Calculated properties

Ag4Ba2GeSb3 in P-4m2 by r²SCAN+rVV10 → wavelength at the reflectance minimum 620 nm, dip reflectivity R_dip 35 %